Computed values

Formula  Space group  Case  experiment  Theory  Remark  Result
NbGe2  P6222  at 300 K  thermal conductivity = 0.31 W/(cm K)  DFT (r2SCAN)  metallic, and in good metals electrons carry most of the heat; the lattice part leaves out scattering by electrons, so may be too high  electronic heat conductivity λ$_e$ at 300 K by the Wiedemann–Franz–Lorenz law 13 W m⁻¹ K⁻¹; lattice thermal conductivity 10 W m⁻¹ K⁻¹; lattice thermal conductivity without isotope scattering 11 W m⁻¹ K⁻¹; lattice contribution to the thermal conductivity with 100 nm grains 6.4 W m⁻¹ K⁻¹; phonon thermal diffusivity 4.1 mm²/s; volumetric specific heat at constant volume 2.40 MJ/(m³ K); heat-capacity-weighted anharmonic linewidth (% of frequency) 0.40
MnCo7  P-6m2  -  -  SevenNet-l3i5 (machine-learned potential)  -  cell volume per atom 10 Å³ per atom
K3NdTb2S6  C2/m  -  -  r2SCAN+rVV10  -  3p-projected electron count per K site in the occupied bands 6.0; VBM-referenced center of mass of the occupied K 3p partial DOS -12.66 eV; 5d-projected electron count per Nd site in the occupied bands 1.8; 5d-projected electron count per Tb site in the occupied bands 1.8; 3p-projected electron count per S site in the occupied bands 4.9; VBM-referenced center of mass of the occupied S 3p partial DOS -1.37 eV
TiNbNi14  P4/mmm  -  -  DFT (r2SCAN)  -  3d-projected electron count per Ti site in the occupied bands 2.9; DOS-weighted average of E − E$_F$ over occupied Ti 3d states -2.82 eV; 4d-projected electron count per Nb site in the occupied bands 4.4; DOS-weighted average of E − E$_F$ over occupied Nb 4d states -3.56 eV; 3d-projected electron count per Ni site in the occupied bands 8.8; DOS-weighted average of E − E$_F$ over occupied Ni 3d states -2.22 eV